Computed values

When ZnGa₄As₄S (space group No. 160) (at a temperature of 300 K) is calculated with DFT-r2SCAN, the 50% thermal conductivity accumulation frequency is 49 cm⁻¹ and the 90% thermal conductivity accumulation frequency is 110 cm⁻¹.
When NaBeSb (sodium beryllium antimonide) (space group No. 194) (at a temperature of 600 K) is calculated with DFT-r2SCAN, the 50% thermal conductivity accumulation frequency is 79 cm⁻¹ and the 90% thermal conductivity accumulation frequency is 146 cm⁻¹.
When Na₂BSO₄F₃ (space group No. 2) (at a temperature of 300 K) is calculated with DFT-r2SCAN, the 50% thermal conductivity accumulation frequency is 48 cm⁻¹.
When YNiSi (yttrium nickel silicide) (space group No. 62) (at a temperature of 600 K) is calculated with DFT-r2SCAN, the 50% thermal conductivity accumulation frequency is 63 cm⁻¹ and the 90% thermal conductivity accumulation frequency is 129 cm⁻¹.
When lead diselenite (space group No. 14) (at a temperature of 300 K) is calculated with DFT-r2SCAN, the 50% thermal conductivity accumulation frequency is 26 cm⁻¹ and the 90% thermal conductivity accumulation frequency is 232 cm⁻¹.
When chrysoberyl (beryllium aluminium oxide) (at a temperature of 600 K) is calculated with DFT-r2SCAN, the 50% thermal conductivity accumulation frequency is 175 cm⁻¹ and the 90% thermal conductivity accumulation frequency is 402 cm⁻¹.
We ran DFT-r2SCAN on LuBiO₂ (lutetium bismuth oxide) (space group No. 166) (at a temperature of 600 K) and found that its 50% thermal conductivity accumulation frequency is 68 cm⁻¹ and its 90% thermal conductivity accumulation frequency is 294 cm⁻¹.
We ran DFT-r2SCAN on Al3BC3 (space group P63cm) (at 600 K) and found that its 50% thermal conductivity accumulation frequency is 96 cm⁻¹ and its 90% thermal conductivity accumulation frequency is 246 cm⁻¹.
We ran DFT-r2SCAN on bcc elemental tantalum (at a temperature of 600 K) and found that its 50% thermal conductivity accumulation frequency is 105 cm⁻¹ and its 90% thermal conductivity accumulation frequency is 140 cm⁻¹.
We ran DFT-r2SCAN on fluorite-type gold dialuminide (at a temperature of 300 K) and found that its 50% thermal conductivity accumulation frequency is 72 cm⁻¹ and its 90% thermal conductivity accumulation frequency is 243 cm⁻¹.
When melilite-type Ba₂MnGe₂O₇ (at a temperature of 300 K) is calculated with r2SCAN+U, the 50% thermal conductivity accumulation frequency is 37 cm⁻¹ and the 90% thermal conductivity accumulation frequency is 201 cm⁻¹.
When scheelite-type yttrium orthoarsenate (at a temperature of 300 K) is calculated with DFT-r2SCAN, the 50% thermal conductivity accumulation frequency is 99 cm⁻¹ and the 90% thermal conductivity accumulation frequency is 216 cm⁻¹.